Simulation summary

Q: What does PET-OMat-S (machine-learned potential) give for TaRu3Co2Al4 (Amm2)?
A: The unit cell volume is 268.8 Å³ and the number of atoms in the cell is 20.

Task: estimate the r2SCAN+rVV10 result for YSbI6 (R3).
Answer: unit cell volume (hexagonal axes) 1004 Å³ and number of formula units Z 3

Task: estimate the DFT-PBEsol result for Zr2NbN3 (P-3m1).
Answer: unit cell volume (Z = 1) 68.01 Å³

Q: What does DFT (LDA) give for Zr3NbO8 (P-43m)?
A: The unit cell volume (Z = 1) is 127.5 Å³.

Q: What does DFT-r2SCAN give for In10SnS14 (Pm)?
A: The unit cell volume (25 atoms) is 596.0 Å³.

Task: estimate the DFT-r2SCAN result for YInSb2O8 (P2).
Answer: unit cell volume 149.9 Å³ and number of atoms in the cell 12

Q: What does DFT-r2SCAN give for Co2PtNi3 (R-3m)?
A: The unit cell volume (hexagonal axes) is 415.9 Å³ and the number of formula units Z is 6.

Task: estimate the HSEsol result for Cs3P2 (C2/c).
Answer: unit cell volume (Z = 4) 736.6 Å³ and volume per atom 36.83 Å³

Task: estimate the rev-vdW-DF2 result for Sn2CuO3 (P4/nmm).
Answer: unit cell volume 201.9 Å³ and number of atoms in the cell 12

Task: estimate the DFT-r2SCAN result for perovskite-type GdRh3B.
Answer: unit cell volume (5 atoms) 73.70 Å³ and volume per atom 14.74 Å³

Q: What does DFT-PBEsol give for CaGa2SiP2N2 (Fmm2)?
A: The unit cell volume is 508.5 Å³ and the number of formula units Z is 4.

Q: What does optB88-vdW give for Nb2TiMo (Fm-3m)?
A: The unit cell volume (16 atoms) is 273.4 Å³.

Task: estimate the r2SCAN+rVV10 result for SnGeTe2 (P63mc).
Answer: unit cell volume 243.8 Å³ and number of formula units Z 2

Q: What does PET-OMat-S (machine-learned potential) give for ZrNbMn4 (P-3m1)?
A: The unit cell volume is 165.3 Å³ and the number of atoms in the cell is 12.

Q: What does DFT (LDA) give for defect chalcopyrite HgGa2Se4 (I-4)?
A: The unit cell volume (14 atoms) is 342.5 Å³ and the volume per atom is 24.46 Å³.

Q: What does TM give for CsKPdI4 (Pmmm)?
A: The unit cell volume is 313.5 Å³ and the number of formula units Z is 1.

Task: estimate the DFT-r2SCAN result for SmCrSe3 (Pnma).
Answer: unit cell volume (Z = 4) 431.2 Å³ and volume per atom 21.56 Å³

Q: What does PET-OMAD-S (machine-learned potential) give for AuIn2Sn2Sb (R-3m)?
A: The unit cell volume (hexagonal axes) is 450.1 Å³, the number of formula units Z is 3 and the volume per atom is 25.01 Å³.

Q: What does DFT-PBEsol give for Cd3Pd (I4/mmm)?
A: The unit cell volume is 144.1 Å³ and the number of atoms in the cell is 8.

Q: What does DFT-r2SCAN give for MnFe2PdCo2 (P2/m)?
A: The unit cell volume is 75.96 Å³ and the number of atoms in the cell is 6.

Task: estimate the DFT-r2SCAN result for TlInTe2 (Fd-3m).
Answer: unit cell volume (64 atoms) 2067 Å³ and volume per atom 32.29 Å³

Task: estimate the DFT-r2SCAN result for GaAlN2 (P3m1).
Answer: unit cell volume 174.6 Å³, number of formula units Z 4 and volume per atom 10.91 Å³

Task: estimate the SevenNet-l3i5 (machine-learned potential) result for InCuO (Cmme) (remark: doubtful: it relaxed to a cell whose proportions differ from the given one's by over 8%).
Answer: unit cell volume 211.6 Å³ and number of formula units Z 4

Task: estimate the vdW-DF2 result for Cd2SSe (R3m).
Answer: unit cell volume (hexagonal axes, 12 atoms) 352.9 Å³